Calculated properties

compound  symmetry  method  unit cell volume [Å³]  number of formula units Z
Cd2SnGeP2As2  C2, #5  PET-OMat-S (machine-learned potential)  420.0  2